La3CTe2 in C2/c, No. 15 / r2SCAN+rVV10 / Bader volume averaged over La sites 24.0 Å^3 / Bader volume averaged over C sites 24.6 Å^3 / Bader volume averaged over Te sites 40.6 Å^3
BaCaPdZn in R3m, No. 160 / r2SCAN+rVV10 / Bader volume averaged over Ba sites 39.4 Å^3 / Bader volume averaged over Ca sites 31.4 Å^3 / Bader volume averaged over Pd sites 34.6 Å^3 / Bader volume averaged over Zn sites 24.1 Å^3
Rh3Ga5 in P-1, No. 2 / r2SCAN / Bader volume averaged over Rh sites 17.6 Å^3 / Bader volume averaged over Ga sites 13.4 Å^3
NaMgTeI in P3m1, No. 156 / r2SCAN+rVV10 / Bader volume averaged over Na sites 10.1 Å^3 / Bader volume averaged over Mg sites 7.5 Å^3 / Bader volume averaged over Te sites 58.3 Å^3 / Bader volume averaged over I sites 56.4 Å^3
triiron aluminide (Fe3Al) in P2/m, No. 10 / r2SCAN / Bader volume averaged over Fe sites 13.2 Å^3 / Bader volume averaged over Al sites 9.3 Å^3
SmZrF7 in P21 / r2SCAN / Bader volume averaged over Sm sites 14.6 Å^3 / Bader volume averaged over Zr sites 9.9 Å^3 / Bader volume averaged over F sites 16.0 Å^3
RbYbI3 in Pnma, No. 62 / r2SCAN+rVV10 / Bader volume averaged over Rb sites 29.7 Å^3 / Bader volume averaged over Yb sites 18.0 Å^3 / Bader volume averaged over I sites 51.2 Å^3
Ag4Au4Sb in I4/mmm, No. 139 / r2SCAN / Bader volume averaged over Ag sites 16.5 Å^3 / Bader volume averaged over Au sites 19.4 Å^3 / Bader volume averaged over Sb sites 20.7 Å^3
Sr2GdTaO6 in P21/c / r2SCAN / Bader volume averaged over Sr sites 16.6 Å^3 / Bader volume averaged over Gd sites 14.1 Å^3 / Bader volume averaged over Ta sites 9.0 Å^3 / Bader volume averaged over O sites 14.5 Å^3
Ba3Rh7P2 in R-3m, No. 166 / r2SCAN / Bader volume averaged over Ba sites 23.1 Å^3 / Bader volume averaged over Rh sites 19.6 Å^3 / Bader volume averaged over P sites 12.1 Å^3
LaPd4Au in Cmmm, No. 65 / r2SCAN / Bader volume averaged over La sites 21.3 Å^3 / Bader volume averaged over Pd sites 17.8 Å^3 / Bader volume averaged over Au sites 20.9 Å^3
InBiPo in Pnma / r2SCAN+rVV10 / Bader volume averaged over In sites 26.9 Å^3 / Bader volume averaged over Bi sites 38.4 Å^3 / Bader volume averaged over Po sites 42.9 Å^3